DFT results

rhombohedral ZnPtCrO<sub>3</sub> (R-3m) by r2SCAN+U -> unit-cell volume (hexagonal axes) 412.2 Å³, number of formula units Z 6
monoclinic In<sub>2</sub>BAlSb<sub>4</sub> (Pm) by LDA -> unit-cell volume (Z = 1) 224.0 Å³
monoclinic AgInCuSn (Pm) by PBE -> unit-cell volume 168.5 Å³, number of formula units Z 2, volume per atom 21.06 Å³
rhombohedral BS (R3m) by HSE06+D3 -> unit-cell volume (hexagonal axes) 157.9 Å³, number of atoms in the cell 12
triclinic CdHg<sub>5</sub>S<sub>2</sub>Se<sub>4</sub> (P1) by optPBE-vdW -> unit-cell volume (12 atoms) 357.2 Å³
cubic Fe<sub>3</sub>Rh<sub>4</sub>Sb<sub>5</sub> (P-43m) by r2SCAN -> unit-cell volume 233.0 Å³, number of atoms in the cell 12
RbZnP (P-6m2) by HSE06 -> unit-cell volume 79.79 Å³, number of formula units Z 1
GaNbO4 (I-4m2) by LAK -> unit-cell volume (12 atoms) 152.0 Å³, volume per atom 12.66 Å³
monoclinic KLa<sub>2</sub>TaO<sub>6</sub> (P2<sub>1</sub>/c) by MACE-MPA-0 (machine-learned potential) (remark: doubtful) -> unit-cell volume (20 atoms) 331.9 Å³
hexagonal Sr<sub>2</sub>CuZnSi<sub>2</sub> (P-6m2) by PBEsol -> unit-cell volume (6 atoms) 135.4 Å³
monoclinic BaMgTe<sub>2</sub> (Cm) by PBEsol -> unit-cell volume 262.6 Å³, number of atoms in the cell 8, volume per atom 32.82 Å³
HfGe2 (Cmcm) by CHGNet 0.3.0 (machine-learned potential) -> unit-cell volume (Z = 4) 218.3 Å³
rhombohedral Rh<sub>4</sub>Bi<sub>3</sub>PS<sub>4</sub> (R3) by PBEsol -> unit-cell volume (hexagonal axes, Z = 3) 653.6 Å³
rhombohedral Pt<sub>5</sub>Cu<sub>3</sub> (R-3m) by r2SCAN -> unit-cell volume (hexagonal axes) 337.4 Å³, number of formula units Z 3
tetragonal VSn (I4/mmm) by PBEsol -> unit-cell volume 149.0 Å³, number of formula units Z 4
rhombohedral KAsF<sub>6</sub> (R-3) by PBEsol -> unit-cell volume (hexagonal axes) 344.2 Å³, number of formula units Z 3